Simulation summary

crystal; space group; method; result
SiTe2; P21/c; r2SCAN+rVV10 and r2SCAN; "electron Frohlich coupling 0.244; electron polaron binding 7.8 meV; electron polaron mass 0.46 m_e; hole Frohlich coupling 0.263; hole polaron binding 8.5 meV; hole polaron mass 0.52 m_e"
strontium lutetium copper selenide SrLuCuSe3; Cmcm; r2SCAN; "electron Frohlich coupling 1.63; electron polaron binding 37 meV; electron polaron mass 0.78 m_e; hole Frohlich coupling 1.71; hole polaron binding 39 meV; hole polaron mass 0.83 m_e"
ordered CuAlSe0.5S1.5; C2; r2SCAN; "electron Frohlich coupling 0.324; electron polaron binding 16 meV; electron polaron mass 0.28 m_e; hole Frohlich coupling 0.639; hole polaron binding 33 meV"
rock-salt BaTe; Fm-3m; r2SCAN+rVV10 and r2SCAN; "electron Frohlich coupling 1.72; electron polaron binding 31 meV; electron polaron mass 0.54 m_e; hole Frohlich coupling 2.08; hole polaron binding 37 meV; hole polaron mass 0.96 m_e"
Sr2Zn(BO3)2; C2/m; r2SCAN; "electron Frohlich coupling 2.58; electron polaron binding 150 meV; electron polaron mass 0.82 m_e; hole Frohlich coupling 5.52; mean longitudinal polar phonon 56 meV"
NaZnMoO5H; Pnma; r2SCAN; "electron Frohlich coupling 6.26; mean longitudinal polar phonon 41 meV"
lutetium molybdenum oxide Lu2MoO6; C2/c; r2SCAN; "electron Frohlich coupling 7.55; mean longitudinal polar phonon 59 meV"
strontium bismuth vanadium oxide SrBi6V4O20; P-1; r2SCAN; "electron Frohlich coupling 5.22; electron polaron binding 255 meV; hole Frohlich coupling 6.46; mean longitudinal polar phonon 45 meV"
Ba5B3O9Cl; C2221; r2SCAN; "electron Frohlich coupling 3.55; electron polaron binding 158 meV; electron polaron mass 1.5 m_e; hole Frohlich coupling 7.68; mean longitudinal polar phonon 42 meV"
BaMg2As2O8; R-3; r2SCAN; "electron Frohlich coupling 3.01; electron polaron binding 140 meV; electron polaron mass 0.84 m_e; hole Frohlich coupling 7.17; mean longitudinal polar phonon 45 meV"
Y3O3Se; R-3; r2SCAN; "electron Frohlich coupling 1.03; electron polaron binding 56 meV; electron polaron mass 0.71 m_e; hole Frohlich coupling 2.67; hole polaron binding 151 meV; mean longitudinal polar phonon 54 meV"
SrLaMnN4; P21/m; r2SCAN; "electron Frohlich coupling 2.87; electron polaron binding 115 meV; electron polaron mass 3.1 m_e; mean longitudinal polar phonon 38 meV"